First-principles data

Task: estimate the DFT-r2SCAN result for Ba1 Sb2 Sn2 (R-3m).
Answer: net spin moment 0.00 μ_B/atom

Q: What does DFT-r2SCAN give for Cu1 Y3 (Cmcm)?
A: The net spin moment is 0.00 μ_B/atom.

Q: What does DFT-r2SCAN give for a (100) slab of Ga3 Mn2 Ti1 (about 8 Å thick ({110} on the underlying tetragonal axes), with Al for the outermost Ga) (remark: doubtful)?
A: The net spin moment is 0.93 μ_B/atom.

Q: What does rev-vdW-DF2 give for CrV2CN2 (Fmmm)?
A: The net spin moment is 0.00 μ_B/atom.